At the r²SCAN level, Hf4Rh7Si6 (Im-3m, No. 229) shows a reflectance at 450 nm of 54 %, a reflectance at 550 nm of 50 %, a reflectance at 633 nm of 58 % and a reflectance at 650 nm of 58 %. According to r²SCAN, RuS2 (Pnnm, No. 58) (absolute temperature 300 K) has a phonon frequency below which 50% of the heat is carried for a grain size of 100 nm of 143 cm-1 and a phonon frequency below which 90% of the heat is carried for a grain size of 100 nm of 299 cm-1. At the r²SCAN level, ZnBeSe2 (I-42d, No. 122) shows a vibrational contribution to the free energy at 50 K of 43 meV atom⁻¹, a vibrational contribution to the free energy at 100 K of 40 meV atom⁻¹, a vibrational contribution to the free energy at 200 K of 25 meV atom⁻¹, a vibrational contribution to the free energy at 298 K of 0.0 meV atom⁻¹, a vibrational contribution to the free energy at 600 K of -118 meV atom⁻¹ and a vibrational contribution to the free energy at 1000 K of -331 meV atom⁻¹. According to r²SCAN, Li2MgNpSe4 (P2/m, No. 10) has a m_h* (∥ b) of 0.53 mₑ, an effective mass of holes in a direction inclined at 9° to [101] of 4.6 mₑ and an effective mass of holes in a direction inclined at 9° to [10−1] of 7.2 mₑ. According to r²SCAN, distorted inverse spinel LiCuVO4 has a VB1–VB2 splitting in the spin channel of the VBM of 0.28 eV. According to r²SCAN, HoNiGe3 (Cmmm, No. 65) has a TCR at room temperature of 0.35 % per K, an electrical resistivity at 77 K of 5.3 μΩ·cm, a ρ_wire (8 nm, 300 K, best of three axes) of 35 μΩ·cm, a current-weighted carrier mean free path ℓ (300 K) of 8.0 nm, a Drude lifetime τ_D at room temperature of 9.5 fs and a Wiedemann–Franz estimate of κ_e at room temperature of 25 W m-1 K-1. At the r²SCAN level, infinite-layer SrCuO2 (P4/mmm) (+6.75% shear strain between [110] and [001]) shows a lowest zone-centre optic mode frequency (negative when imaginary) of 137.6 cm-1. According to r²SCAN, PdPt3Si4 (Pm, No. 6) has a 4d-projected electron count per Pd site in the occupied bands of 9.2, a barycentre of the filled part of the Pd 4d band referenced to the Fermi energy of -4.79 eV, a 5d-projected electron count per Pt site in the occupied bands of 8.9, a barycentre of the filled part of the Pt 5d band referenced to the Fermi energy of -5.09 eV, a 3p-projected electron count per Si site in the occupied bands of 2.7 and a barycentre of the filled part of the Si 3p band referenced to the Fermi energy of -5.11 eV. According to HSE, SrNdAuTe3 (Cmcm, No. 63) (remark: 4f levels left out) has a calculated VBM–CBM gap of 1.17 eV. According to r2SCAN + SOC, n-type conduction in AgNbTeO6 (P-31c, No. 163) (remark: The undoped crystal's own electrons and holes change the coefficient by 10 μV/K or more up to 10¹⁹ per cm³ at 900 K, and the second set's often at heavier doping and lower temperature too. Those values hang on the gap, and on giving electrons and holes the same relaxation time. r2SCAN usually makes a gap too narrow. HSE06 gives these bands a gap of 1.99 eV) has a thermopower S with 1e+18 carriers/cm³ at 900 K of -424 μV/K, a thermopower S with 1e+19 carriers/cm³ at 900 K of -442 μV/K, a thermopower S with 1e+20 carriers/cm³ at 900 K of -264 μV/K and a thermopower S with 1e+21 carriers/cm³ at 900 K of -84 μV/K. According to r2SCAN+D3(BJ)-ATM, the (10-10) BaO surface (P63/mmc, No. 194) (thickness t = 3.9 Å) has a surface energy σ of 0.48 J/m2. At the r2SCAN+rVV10 level, MoSeS (P-6m2) shows a convex hull distance ΔE_hull of 13 meV atom⁻¹, an E_coh per atom of 4.79 eV/atom and a theoretical density of 5.94 g/cm³.